Calculated properties

## V₄SrO₉ in P4/n
r2SCAN+U results
remark: the magnetic order is undecided
total spin moment per formula unit: 0.00 μB

## Sc₅Ge₂Se₂ in Cmce
DFT-r2SCAN results
total spin moment per formula unit: 2.37 μB

## HfTe in P4/nmm
r2SCAN+D3 results
total spin moment per formula unit: 0.00 μB

## Co₄MnP in Cmcm
DFT-r2SCAN results
total spin moment per formula unit: 9.50 μB

## praseodymium disilicide in I4₁/amd
DFT-r2SCAN results
remark: 4f moments left out
total spin moment per formula unit: 0.00 μB

## CdBaTe₂ in Cmc2₁
vdW-DF-cx results
total spin moment per formula unit: 0.00 μB

## PdCaF₆ in R3̄
r2SCAN+U results
total spin moment per formula unit: 0.00 μB

## CrMn₂K₃O₆ in C2/m
r2SCAN+U+rVV10 results
total spin moment per formula unit: 0.00 μB